Calculated properties

crystal & symmetry & method & result \\
\hline
YAuO2 & P63/mmc & CHGNet 0.3.0+D3(BJ) (machine-learned potential) & unit cell volume 131.5 Å³; number of formula units Z 2 \\
tetragonal Zn2SnO4 & I-42m & PET-OMat-S (machine-learned potential) & unit cell volume 211.1 Å³; number of atoms in the cell 14; volume per atom 15.08 Å³ \\
triclinic K2Mn(SO4)2·2H2O & P-1 & BLYP & cell volume 494.8 Å³; number of formula units Z 2 \\
Co2PBi & P-6m2 & DFT-LDA & cell volume (Z = 1) 58.70 Å³; volume per atom 14.68 Å³ \\
rhombohedral Cd4Be3S6Se & R3m & PET-OMat-S+D3(BJ) (machine-learned potential) & unit cell volume (hexagonal axes, 42 atoms) 857.1 Å³ \\
monoclinic MgBiSbF8 & Cm & r2SCAN+D4+SOC & unit-cell volume 310.5 Å³; number of formula units Z 2 \\
tetragonal Sc4AuGa3 & P4/mmm & r2SCAN meta-GGA & volume of the conventional unit cell 151.1 Å³; number of formula units Z 1 \\
trigonal Ba2PbS3 & P-3m1 & PET-MAD-S 1.6 (machine-learned potential) & unit cell volume (Z = 1) 185.3 Å³ \\
orthorhombic RhCo2Cu2Al & Imm2 & r2SCAN meta-GGA & cell volume (Z = 2) 148.2 Å³; volume per atom 12.35 Å³ \\
tetragonal LaHfCu2 & P4/mmm & PET-OMat-S (machine-learned potential) & cell volume V (4 atoms) 80.75 Å³ \\
In2AlGaAs3Sb & Pm & DFT-LDA & volume of the unit cell 210.1 Å³; number of formula units Z 1 \\
tetragonal YAu2Si2 & I4/mmm & DFT (PBEsol) & volume of the unit cell (Z = 2) 180.0 Å³ \\
ScVN2Cl2 & P21/m & DFT (PBE) & cell volume V 243.5 Å³; number of formula units Z 2 \\
hexagonal Rb2Ag2SeTe & P-6m2 & r2SCAN meta-GGA & unit cell volume 192.9 Å³; number of formula units Z 1; volume per atom 32.15 Å³ \\
tetragonal FeNi2 & I4/mmm & DFT (PBE) & unit cell volume (6 atoms) 67.02 Å³ \\
monoclinic SnGeSi4O12 & C2 & DFT (PBEsol) & cell volume (Z = 2) 489.0 Å³; volume per atom 13.58 Å³ \\
orthorhombic Ta2WMoP4 & Pmm2 & r2SCAN+rVV10 & conventional cell volume 120.2 Å³; number of atoms in the cell 8 \\
monoclinic Ag8Al3Ga & Cm & DFT (PBEsol) & volume of the unit cell 387.9 Å³; number of formula units Z 2 \\
hexagonal NpN & P6_3mc & HSE06 hybrid DFT & cell volume V (Z = 2) 77.00 Å³; volume per atom 19.25 Å³ \\
tetragonal Cd4ZnSe5 & I-4m2 & DFT-LDA & unit cell volume 522.5 Å³; number of formula units Z 2 \\
tetragonal IrRuGe4 & P4/mmm & HSE06 hybrid DFT & volume of the conventional unit cell (Z = 1) 101.5 Å³ \\
tetragonal In3GaTe4 & I422 & r2SCAN meta-GGA & unit-cell volume 515.6 Å³; number of atoms in the cell 16 \\
tetragonal Ca5Si2Sb & I4/mcm & r2SCAN meta-GGA & conventional cell volume 888.6 Å³; number of formula units Z 4 \\
tetragonal TiNi5Al4 & P4/mmm & HISS+SOC & volume of the unit cell (10 atoms) 119.4 Å³ \\
monoclinic GeSi2O6 & C2 & MACE-MPA-0+D3(BJ) (machine-learned potential) & unit cell volume (Z = 2) 233.7 Å³; volume per atom 12.99 Å³ \\
MgTaVO2F8 & Cm & HSE06+D3(BJ) & volume of the unit cell (26 atoms) 383.5 Å³ \\
orthorhombic CoPd3 & Pmm2 & r2SCAN meta-GGA & cell volume 57.12 Å³; number of atoms in the cell 4; volume per atom 14.28 Å³ \\
monoclinic Er3NiSi3 & C2/m & r2SCAN meta-GGA & cell volume (28 atoms) 530.6 Å³; volume per atom 18.95 Å³ \\
orthorhombic BeHg2Se3 & Cmc2_1 & r2SCAN meta-GGA & cell volume (Z = 4) 589.1 Å³; volume per atom 24.55 Å³ \\
tetragonal K2TaSbO6 & P4/mmm & r2SCAN meta-GGA & unit cell volume 125.7 Å³; number of atoms in the cell 10 \\
hexagonal MoC & P6_3/mmc & MACE-MPA-0 (machine-learned potential) & unit-cell volume (Z = 2) 41.23 Å³; volume per atom 10.31 Å³ \\
orthorhombic MnFe3Zn2Al2 & Fmmm & r2SCAN meta-GGA & unit-cell volume (Z = 4) 412.5 Å³ \\